Simulation summary

GaGeTe/MoSe₂ vdW heterojunction; r²SCAN+rVV10 with HSE06 band edges; electron barrier from the lower sheet into the upper 0.0428 eV
tetragonal GaSb (space group P4₂/mnm); PBEsol (remark: doubtful: the gap is so narrow that the bands may be crossed or inverted); calculated band gap 0.04 eV [lab value: GaSb (phase not stated): band gap 0.7 eV (300 K, bulk)]
tetragonal AgRhMg₂Sb₂ (space group P4̄m2); r²SCAN+rVV10; calculated band gap 0.00 eV
cubic GaCoFeTi (space group F4̄3m); MACE-MPA-0 (machine-learned potential); shear modulus (Hill average) 96.76 GPa; Young's modulus (Hill average) 246.9 GPa; elastic constant C11 263.2 GPa; elastic constant C12 143.5 GPa; elastic constant C44 133.5 GPa; Poisson's ratio (Hill average) 0.276
monoclinic SrP₂TeO₈ (space group P2₁/c); r²SCAN shifted to the HSE06 gap; refractive index at 589 nm (at 32° from c) 1.75; refractive index at 589 nm (along b) 1.80; refractive index at 589 nm (at 37° from a) 1.86
tetragonal Pt₃FeLa₂Ge₄ (space group P4̄m2); r2SCAN; net magnetic moment 0.00 μB per atom
tetragonal Ta₂ZrWGe₂ (space group I4mm), at the lattice parameters of HfZrTa₂Ge₂; PET-MAD-S 1.6 (machine-learned potential); lowest optical phonon at the zone centre (negative if imaginary) 52.94 cm⁻¹
hexagonal In₃Au₁₀ (space group P6₃/m); r2SCAN; unscreened plasma energy of free electrons 7.08 eV; least unscreened plasma energy over polarisations 6.10 eV; plasmonic quality −ε1/ε2 at 633 nm 1.5; sunlight absorbed by an opaque piece 22 %; daylight through a 10 nm film 34 %; width of hyperbolic range 0.00 eV
rhombohedral MoNa₃O₃F₃ (space group R3), hole-type charge carriers; r²SCAN with spin–orbit coupling (remark: The holes are so heavy that they may hop rather than move in bands, which the calculation assumes); Seebeck coefficient at 600 K (doping 1e+18 per cm³) 847 μV/K; Seebeck coefficient at 600 K (doping 1e+19 per cm³) 649 μV/K; Seebeck coefficient at 600 K (doping 1e+20 per cm³) 450 μV/K; Seebeck coefficient at 600 K (doping 1e+21 per cm³) 249 μV/K
triclinic TaIn₃O₇ (space group P1̄); r2SCAN (remark: has imaginary modes; without LO-TO splitting); highest zone-center phonon frequency 918 cm⁻¹
tetragonal RuFeBaP₂ (space group I4̄m2); r2SCAN; field gradient Vzz (Ru) 4.11 ×10²¹ V/m²; field gradient's asymmetry (Ru) 0.00; quadrupole coupling size (Ru) 45.7 MHz; highest NQR line (Ru) 13.7 MHz; field gradient Vzz (P) 0.68 ×10²¹ V/m²; field gradient's asymmetry (P) 0.37
orthorhombic GaCu₂TbSr₂O₇ (space group Ima2); r²SCAN+U; volume 13.0 Å³ per atom
tetragonal Bi₂Pd₄Ba (space group I4/mcm); r2SCAN; interband ε2 (3 eV) 11; interband ε2 (5 eV) 7.0
triclinic NbAl₃O₆ (space group P1); r2SCAN; calculated band gap 2.03 eV
a-Hf₃₃.₃₃O₆₆.₆₇, S on the Hf site; HSE06 (remark: this method missed its lab check; a learned potential made the glass; often inside a band); standard deviation over sites of the vertical level above valence band (charge +1 to +2) 0.21 eV
Bi2NiPdO6 (space group P21/c); r²SCAN+U; Neel temperature 32 K; mean field temperature 40 K; Curie Weiss temperature -25 K; magnon bandwidth 12 meV; fastest magnon speed 6.4 km/s; slowest magnon speed 5.1 km/s
hexagonal Ti₄SiN₃ (space group P6₃/mmc); anisotropic Eliashberg theory in r²SCAN; superconducting temperature by anisotropic Eliashberg theory in r2SCAN, with any correction for spin-orbit coupling 7.1 K
monoclinic Ni₃Co₂Fe₃Mn₂ (space group Pm), neutral missing Co atom (next to 2 Co, 4 Fe, 4 Mn and 2 Ni), periodic cell with 30 atoms; HSE06; density of states within about 0.4 eV of the Fermi level 0.345 states/eV per atom; spin polarisation near the Fermi level -39.82 %; net spin moment of the cell 63.83 μB; largest spin moment on one atom 3.776 μB
monoclinic PdBa₄SI₂ (space group P2/m); r²SCAN+rVV10; volume 38.6 Å³ per atom
tetragonal Ni₄Hf₄Si₇ (space group I4/mmm); r2SCAN; mean interband ε2 from 800 to 2500 nm 34
C40 CrSi2 (space group P6222), +1.5% uniaxial strain along [11-20]; MACE-MPA-0 (machine-learned potential); lowest optical phonon at the zone centre (negative if imaginary) 203.8 cm⁻¹
monoclinic AuBiSr₂O₆ (space group C2/m); r2SCAN; elastic constant (C46) 0.9 GPa
trigonal CuEuTeO₆ (space group P3̄1c), absolute temperature 300 K; r2SCAN; lattice thermal conductivity (a) 9.7 W/(m K); lattice thermal conductivity (b) 9.7 W/(m K); lattice thermal conductivity (c) 8.3 W/(m K)
C12H9ClN2O4 (space group P-1); r²SCAN+rVV10; electrons per atom (filled shells, N 2p) 3.4; band centre from the valence band top (filled shells, N 2p) -5.56 eV; electrons per atom (filled shells, Cl 3p) 1.4; band centre from the valence band top (filled shells, Cl 3p) -7.95 eV
LaY5Mg6 (space group Cmmm); r2SCAN; volume 28.3 Å³ per atom
orthorhombic Sn₄CaTe₅ (space group Immm), conduction electrons; HSE06 with spin–orbit coupling; highest power factor over relaxation time (with a coefficient of at least 100 microvolt per K, 300 K) 10 ×10¹⁰ W/(m K² s); highest power factor over relaxation time (with a coefficient of at least 100 microvolt per K, 600 K) 31 ×10¹⁰ W/(m K² s)
orthorhombic Al₃In₂P₂As₃(100) surface (space group Imm2), t_film = 6.1 Å; r2SCAN; surface ionization energy 5.30 eV
tetragonal PdSrLiAs₂ (space group I4̄m2); r2SCAN; plasma frequency 4.03 eV; rms Fermi velocity 6.84 ×10⁵ m/s; resistivity times mean free path 21.0 ×10⁻¹⁶ Ω m²; lowest plasma frequency 3.96 eV; highest plasma frequency 4.06 eV; resistivity times mean free path along best axis 20.7 ×10⁻¹⁶ Ω m²
orthorhombic Ga₂In₂N₃As (space group Pmm2), at the lattice parameters of In₂Al₂N₃As; LAK; density of states within about 0.2 eV of the Fermi level 0.085 states/eV per atom
hexagonal Ru₃NdB₂ (space group P6/mmm); r2SCAN; states at the Fermi level 0.60 per eV per atom
BiTeBr/HfS₃ vdW heterojunction; r²SCAN+rVV10; binding energy 12.3 meV/Å²; spacing 3.39 Å; interface dipole 0.0107 eV
rhombohedral Al₃In₄P₂As₅ (space group R3m); HSE06; calculated band gap 1.25 eV